First-principles data

With PET-OMat (a learned potential that was trained on PBE), at its own relaxed structure and not DFT's, we obtain for Heusler Ni2MnSn in Fm-3m a unit-cell volume (16 atoms) of 220.6 Å³ and a volume per atom of 13.79 Å³.
With r²SCAN+U, we obtain for Ce2Ta2O7Cl2 in C2/m, #12 a unit cell volume (Z = 2) of 388.4 Å³.
Calculations on fcc Pt with DFT (PBE) yield a unit cell volume (4 atoms) of 62.66 Å³ and a volume per atom of 15.67 Å³.
With DFT (PBEsol), we obtain for cubic Si3N4 a cell volume of 464.9 Å³ and a number of formula units Z of 8.
Calculations on Fe3Co2 in P4/mmm, #123 with DFT (PBEsol) yield a volume of the conventional unit cell of 110.1 Å³ and a number of atoms in the cell of 10.
Calculations on Ta4WTi2C7 in Cm, #8 with DFT (PBE) yield a cell volume V (28 atoms) of 303.6 Å³.
Calculations on Hf2ZrTiN4 in P-6m2, #187 with DFT (PBEsol) yield a conventional cell volume of 88.09 Å³, a number of formula units Z of 1 and a volume per atom of 11.01 Å³.
Calculations on ScTaCo4 in F-43m, #216 with r2SCAN meta-GGA yield a unit cell volume (Z = 4) of 314.6 Å³.
With DFT (PBEsol), we obtain for Pt2AuAl in P4/mmm, #123 a volume of the unit cell (Z = 1) of 60.28 Å³.
With SG4, we obtain for ordered Cd0.5Hg0.5Se in Cm, #8 a unit cell volume (16 atoms) of 458.2 Å³ and a volume per atom of 28.64 Å³.
Calculations on IrNiGe4 in P4/mmm, #123 with r2SCAN meta-GGA yield a cell volume (6 atoms) of 97.19 Å³.
With r2SCAN meta-GGA, we obtain for Y3MgNi2 in P4/mmm, #123 a cell volume V of 132.8 Å³ and a number of formula units Z of 1.
Calculations on In7GaP5As3 in P3m1 with r2SCAN meta-GGA yield a cell volume V of 416.4 Å³ and a number of formula units Z of 1.
With mBEEF, we obtain for SnGe7Si4 in P3m1, #156 (remark: doubtful: the cell isn't fully relaxed) a unit-cell volume of 272.8 Å³, a number of atoms in the cell of 12 and a volume per atom of 22.74 Å³.
With DFT (PBEsol), we obtain for MnNi2Cu in I4/mmm a unit cell volume of 88.16 Å³ and a number of formula units Z of 2.
With MACE-MPA-0 (machine-learned potential), we obtain for Pb4Se3S in Pm-3m a volume of the unit cell of 236.4 Å³ and a number of atoms in the cell of 8.